Simulation summary

When NbWIr2 (Pmmm) is calculated with r2SCAN meta-GGA, the volume of the conventional unit cell (4 atoms) is 61.36 Å³. When MoO(SO4) (P4/n) is calculated with r2SCAN+U, the volume of the conventional unit cell is 161.1 Å³ and the number of atoms in the cell is 14. We ran r2SCAN meta-GGA on MgNiAs (No. 129) and found that its volume of the conventional unit cell is 92.40 Å³ and its number of atoms in the cell is 6. When Cd4HgS4Te (Imm2) is calculated with r2SCAN meta-GGA, the volume of the conventional unit cell is 545.9 Å³ and the number of formula units Z is 2.